Compound; Symmetry; Method; Result
LiZn2GaO4; I-42m; MACE-MPA-0 (machine-learned potential); "unit-cell volume 189.6 Å³; number of formula units Z 2; volume per atom 11.85 Å³"
Ba2Si3Ge; C2; SevenNet-0 (machine-learned potential); "unit-cell volume 322.6 Å³; number of atoms in the cell 12; volume per atom 26.89 Å³"
Pd2Se3; Cmcm; HSE06+D3; "unit-cell volume 455.6 Å³; number of atoms in the cell 20"
ScWO4; P-1; r2SCAN meta-GGA; unit-cell volume (12 atoms) 137.9 Å³
Fe5B2P; I4/mcm; GGA-PBEsol; "unit-cell volume (32 atoms) 296.8 Å³; volume per atom 9.276 Å³"
Bi4PO4Br; C2/m; GGA-PBEsol; "unit-cell volume 371.5 Å³; number of atoms in the cell 20"
PtCu; Pmc21; CHGNet 0.3.0 (machine-learned potential); "unit-cell volume 167.1 Å³; number of formula units Z 6; volume per atom 13.92 Å³"
Ni2TaAl; Fm-3m; r²SCAN+D3; "unit-cell volume 206.2 Å³; number of atoms in the cell 16; volume per atom 12.89 Å³"
CaY2Cu; P4/mmm; SevenNet-0 (machine-learned potential); unit-cell volume (Z = 1) 113.7 Å³
Sr; C2/m; rev-vdW-DF2; unit-cell volume (6 atoms) 330.7 Å³
Si3Ge2Sn; P3m1; PET-MAD-S 1.6 (machine-learned potential); "unit-cell volume 139.2 Å³; number of atoms in the cell 6"
HgZn4S2Se3; R3m; SevenNet-l3i5 (machine-learned potential); "unit-cell volume (hexagonal axes) 707.5 Å³; number of atoms in the cell 30; volume per atom 23.58 Å³"
diamond-cubic Ge; -; GFN1-xTB (tight binding); "unit-cell volume 195.1 Å³; number of atoms in the cell 8"
LiCoV2O7; C2; r²SCAN+U; "unit-cell volume 242.9 Å³; number of atoms in the cell 22"
Pt2AuCu; P63/mmc; r2SCAN meta-GGA; "unit-cell volume 120.2 Å³; number of formula units Z 2"
Li2Al2SeTe3; C2; r2SCAN meta-GGA; unit-cell volume (16 atoms) 452.9 Å³
Hg7Se6Te; R3m; MACE-MPA-0+D3(BJ) (machine-learned potential); "unit-cell volume (hexagonal axes) 1283 Å³; number of atoms in the cell 42; volume per atom 30.54 Å³"
SrSnBi2; P4/mmm; r²SCAN+rVV10; "unit-cell volume 122.3 Å³; number of formula units Z 1"
C20H10F10; P-1; r²SCAN+rVV10; unit-cell volume (40 atoms) 402.8 Å³
Mo2CoNi3Si6; Pm; r2SCAN meta-GGA; unit-cell volume (12 atoms) 162.9 Å³
BeBr2; Ibam; r²SCANh; unit-cell volume (12 atoms) 348.4 Å³
LuV2O6; P-1; r²SCAN+U; unit-cell volume (Z = 2) 210.4 Å³
Sr2Ge; Fm-3m; PET-OMAD-S (machine-learned potential); "unit-cell volume (Z = 4) 432.0 Å³; volume per atom 36.00 Å³"
Ti3CuPt2; P4/mmm; HSE06 hybrid DFT; unit-cell volume (6 atoms) 89.25 Å³
BaY2N2; I4/mmm; r2SCAN meta-GGA; "unit-cell volume 226.1 Å³; number of atoms in the cell 10"
antiperovskite Ca3SnO; Pm-3m; r²SCAN0; "unit-cell volume 111.7 Å³; number of atoms in the cell 5; volume per atom 22.34 Å³"
Sc2TiRh3; P4/mmm; GGA-PBEsol; "unit-cell volume (6 atoms) 93.66 Å³; volume per atom 15.61 Å³"
HgO; P63mc; MACE-MPA-0 (machine-learned potential); "unit-cell volume 74.63 Å³; number of atoms in the cell 4"
rock-salt AgCl; Fm-3m; r²SCAN+D3(BJ); unit-cell volume (Z = 4) 166.3 Å³
α-BiNbO4; -; HSE06 hybrid DFT; unit-cell volume (Z = 4) 335.5 Å³
CrB-type TiB; -; PET-OMAD-S (machine-learned potential); unit-cell volume (8 atoms) 83.17 Å³
Na2TeI6; P-31m; DFT-LDA; "unit-cell volume 324.4 Å³; number of formula units Z 1"